Q: What does r2SCAN give for Pt5CoSc6 (Cmmm)?
A: The calculated Eg^SOC is 0.00 eV.

Q: What does HSE06 give for BiY3Li4S8 (R-3m)?
A: The calculated Eg^SOC is 2.47 eV.

Q: What does r2SCAN give for VRh4Pt3 (I4/mmm)?
A: The calculated Eg^SOC is 0.00 eV.

Task: estimate the r2SCAN result for TaCrAgS4 (Imma).
Answer: calculated Eg^SOC 0.00 eV

Task: estimate the r2SCAN result for V2W3Mo2 (C2/m).
Answer: calculated Eg^SOC 0.00 eV

Task: estimate the r2SCAN result for Np3ZnNa4N8 (R-3m).
Answer: calculated Eg^SOC 0.69 eV

Q: What does r2SCAN give for PtPdYCa (F-43m)?
A: The calculated Eg^SOC is 0.00 eV.

Task: estimate the r2SCAN result for Ta2AuZn (Cmm2).
Answer: calculated Eg^SOC 0.00 eV